Within DFT-HSE06, a complex of substitutional magnesium and substitutional oxygen in diamond (C) is found to have a (2+/+) level relative to the valence band maximum of 0.41 eV, a (2+/+) level's depth below the conduction band minimum of 4.90 eV, a (+/0) level relative to the valence band maximum of 1.39 eV, a (+/0) level's depth below the conduction band minimum of 3.92 eV, a (0/-) level relative to the valence band maximum of 2.16 eV and a (0/-) level's depth below the conduction band minimum of 3.15 eV. C36H42Cr (No. 5) was studied in r2SCAN+rVV10, where its elastic constant C11 equals 21.4 GPa, its elastic constant C12 equals 6.2 GPa, its elastic constant C13 equals 3.8 GPa, its elastic constant C22 equals 15.3 GPa, its elastic constant C23 equals 9.9 GPa and its elastic constant C33 equals 21.0 GPa. Within PBE+U, Mn2Na2CsF7 (No. 139) is found to have a formation energy of -2.94 eV per atom. ZrBa2OSe3 (No. 71) was studied in r2SCAN+rVV10 (remark: has imaginary modes; without LO-TO splitting), where its maximum zone-center phonon frequency (no LO-TO splitting) equals 261 cm-1.